DFT results

1. Cr4ZnCu3O12 [Im-3, no. 204]: r²SCAN+U volume of the unit cell (Z = 2) 373.6 Å³
2. AlIr2Y2 [Immm, no. 71]: DFT-PBEsol volume of the unit cell (10 atoms) 197.0 Å³